Computed values

r2SCAN run on Fe3Co2Rh3 (space group R-3m) finished: bulk modulus = 211 GPa